[DFT-r2SCAN] wurtzite-stannite Cu2CdSiSe4: unit cell volume (Z = 2) = 357.9 Å³
[DFT-r2SCAN] RbNa5As2 (No. 71): cell volume (16 atoms) = 509.4 Å³
[GFN1-xTB (tight binding)] Ge3Sn (C2/m): volume of the conventional unit cell = 415.6 Å³, number of formula units Z = 4
[DFT-r2SCAN] TaNbWP3 (No. 38): volume of the unit cell = 368.8 Å³, number of formula units Z = 4
[SevenNet-0+D3(BJ) (machine-learned potential)] SrCdH4F8 (No. 22): unit-cell volume (56 atoms) = 646.4 Å³
[GFN1-xTB (tight binding)] AlGaP2 (No. 115): volume of the conventional unit cell = 87.69 Å³, number of atoms in the cell = 4
[DFT-PBEsol] CoRh3Sn8 (No. 89): cell volume V = 227.8 Å³, number of atoms in the cell = 12, volume per atom = 18.98 Å³
[DFT-r2SCAN] La5Sc3Sb8 (No. 166): cell volume (hexagonal axes, Z = 3) = 1516 Å³, volume per atom = 31.58 Å³